First-principles data

Calculations on rhombohedral NaSmTe2 (R-3m) with r²SCAN+SOC (remark: The undoped crystal's own electrons and holes change the coefficient by 10 μV/K or more up to 10¹⁸ per cm³ at 900 K, and the second set's often at heavier doping and lower temperature too. Those values hang on the gap, and on giving electrons and holes the same relaxation time. r2SCAN usually makes a gap too narrow. In the DFT code and without spin-orbit coupling, HSE06 gives these bands a gap of 1.72 eV) yield a conductivity-to-relaxation-time ratio (undoped, a direction, 600 K) of 0.00017 ×10¹⁸ per Ω m s, a conductivity-to-relaxation-time ratio (undoped, a direction, 900 K) of 0.012 ×10¹⁸ per Ω m s, an undoped electrical conductivity over relaxation time along the c axis at 600 K of 8.8e-05 ×10¹⁸ per Ω m s and an undoped electrical conductivity over relaxation time along the c axis at 900 K of 0.0063 ×10¹⁸ per Ω m s.